Computed values

1. LiCm5S8 [I-4, #82]: r²SCAN E_hull 15 meV atom⁻¹, cohesive energy E_c 5.32 eV/atom, ρ 8.23 g/cm3, net magnetic moment 7 μB per formula unit, E_form (SOC) -2.151 eV/atom
2. Ba3Hf2TiO9 [P-3m1, #164]: r²SCAN electron effective mass for density of states calculations 2.8 mₑ, conduction band effective density of states N_c at 300 K 1.1e+20 cm⁻³, energy of the next conduction band above the lowest one 0.00 eV, effective mass of holes 2.1 mₑ, valence-band density-of-states effective mass 6.5 mₑ, valence-band effective DOS at 300 K 4.2e+20 cm⁻³